Calculated properties

With r²SCAN+U, we obtain for Rh2O3(II)-type iron sesquioxide a unit-cell volume of 197.2 Å³, a number of atoms in the cell of 20 and a volume per atom of 9.860 Å³.